| Compound | Space group | Method | Remark | Result |
|---|---|---|---|---|
| KHgBi | Pnma | LDA | - | volume of the unit cell 362.4 Å³; number of formula units Z 4 |
| Ba4As2HBr | R-3m | SevenNet-0 (machine-learned potential) | doubtful: it relaxed to a cell whose proportions differ from the given one's by over 8% | volume of the unit cell (hexagonal axes) 844.8 Å³; number of formula units Z 3 |
| Ti4NbW3Cu4 | P-1 | PBEsol | - | volume of the unit cell 347.8 Å³; number of atoms in the cell 24 |
| Ti2Pt3Ag | Pma2, no. 28 | r2SCAN | - | volume of the unit cell (12 atoms) 189.8 Å³; volume per atom 15.82 Å³ |
| Ir4Ru | I4/m, no. 87 | SCAN+rVV10 | - | volume of the unit cell (10 atoms) 134.8 Å³ |
| Cs2Pb3HgBr8 | R3m, no. 160 | r²SCAN+rVV10 | - | volume of the unit cell (hexagonal axes, 42 atoms) 1821 Å³ |
| ScInGa2N4 | C2/m, no. 12 | PBEsol | - | volume of the unit cell 170.0 Å³; number of formula units Z 2 |
| CuPdPt2O6 | Cmmm, no. 65 | r²SCAN+U | - | volume of the unit cell (20 atoms) 222.0 Å³ |
| BaCu4Al8 | I4/mmm, no. 139 | r2SCAN | - | volume of the unit cell (Z = 2) 416.8 Å³ |
| W3Ta | Ama2, no. 40 | SevenNet-l3i5 (machine-learned potential) | - | volume of the unit cell (16 atoms) 267.3 Å³ |
| PbGa15RhSn7O40 | P1 | r²SCANh | - | volume of the unit cell 769.3 Å³; number of formula units Z 1 |
| Hf3Mn4Al | R-3m, no. 166 | r2SCAN | - | volume of the unit cell (hexagonal axes, 24 atoms) 381.4 Å³ |
| CaLa2Pt2PdSn3 | Amm2, no. 38 | PET-OMat-S (machine-learned potential) | - | volume of the unit cell (Z = 2) 427.0 Å³; volume per atom 23.72 Å³ |
| SnS2 | P4_2/nmc, no. 137 | PBE+D3(BJ) | - | volume of the unit cell 152.6 Å³; number of atoms in the cell 6 |
| Fe3Ni2 | R-3m, no. 166 | PET-OMat-S (machine-learned potential) | - | volume of the unit cell (hexagonal axes) 171.7 Å³; number of atoms in the cell 15; volume per atom 11.45 Å³ |
| CuAu-ordered In0.5Ga0.5P | P-4m2, no. 115 | PBEsol | - | volume of the unit cell 90.34 Å³; number of atoms in the cell 4; volume per atom 22.59 Å³ |
| FePt2SbO8 | Cmmm, no. 65 | r²SCAN+U | - | volume of the unit cell 264.0 Å³; number of formula units Z 2; volume per atom 11.00 Å³ |
| WO3 | Pm-3m | r2SCAN | - | volume of the unit cell 54.65 Å³; number of atoms in the cell 4; volume per atom 13.66 Å³ |
| Hf4Mn2FeCo5 | C2/m, no. 12 | r2SCAN | doubtful | volume of the unit cell 341.5 Å³; number of formula units Z 2 |
| Be2BPN4 | I-4, no. 82 | PBEsol | - | volume of the unit cell 115.4 Å³; number of atoms in the cell 16 |
| Mg2LiInSe4 | Cm | r2SCAN | - | volume of the unit cell 420.9 Å³; number of formula units Z 2 |
| PbLi6Sc | R-3m, no. 166 | PET-OMat-S (machine-learned potential) | - | volume of the unit cell (hexagonal axes) 474.1 Å³; number of formula units Z 3; volume per atom 19.75 Å³ |
| Lu2BiSbO6 | R3, no. 146 | MACE-MPA-0+D3(BJ) (machine-learned potential) | - | volume of the unit cell (hexagonal axes) 465.7 Å³; number of atoms in the cell 30 |
| Zn2MoSiN4 | Pca2_1, no. 29 | r2SCAN | - | volume of the unit cell 348.5 Å³; number of formula units Z 4 |
| CdZnAsH | R-3m | PBEsol | - | volume of the unit cell (hexagonal axes, 24 atoms) 388.3 Å³; volume per atom 16.18 Å³ |
| YCoF7 | P21/c | r²SCAN+U | - | volume of the unit cell 457.9 Å³; number of atoms in the cell 36; volume per atom 12.72 Å³ |
| Zr6TiBi2 | P-62m | r2SCAN | - | volume of the unit cell (9 atoms) 209.1 Å³; volume per atom 23.23 Å³ |
| Lu3In3GeF22 | R-3, no. 148 | r2SCAN | - | volume of the unit cell (hexagonal axes, 174 atoms) 2714 Å³ |
| Cd2Hg3Zn3S8 | P3m1, no. 156 | Stillinger-Weber (force field) | - | volume of the unit cell 366.5 Å³; number of formula units Z 1; volume per atom 22.90 Å³ |
| Mg2AlVO6 | R3, no. 146 | r2SCAN | - | volume of the unit cell (hexagonal axes, 30 atoms) 287.7 Å³ |
| ordered In0.75Al0.25Bi | P-43m, no. 215 | PBEsol | - | volume of the unit cell 291.1 Å³; number of atoms in the cell 8; volume per atom 36.39 Å³ |
| RbB3O5 | P2_12_12_1, no. 19 | r2SCAN | - | volume of the unit cell 449.6 Å³; number of formula units Z 4 |